| Crystal | Space group | Method | Result |
|---|---|---|---|
| trigonal Nb3ZnLiO9 | P3c1 | at 0 K, r²SCAN | max. clamped EO coefficient rij 33.74 pm/V; constant-strain EO figure of merit n³r in the most favorable direction 395.7 pm/V; maximum clamped n³r/ε (ε along the applied field) 10.40 pm/V |
| tetragonal VTaO5 | P4/nmm | r2SCAN | E_f -2.81 eV/atom |
| monoclinic TaLi3S4 | P2/c | HSE06 | calculated smallest direct gap 2.36 eV; crystal density 4.03 g/cm³; energy relative to competing phases -38 meV per atom |
| Au3Cd | I4/mmm | PBE | crystal density 15.75 g/cm³; energy relative to competing phases -36 meV per atom; cohesive energy (E_coh) 2.61 eV/atom; total density of states (TDOS) at EF 0.26 per eV per atom |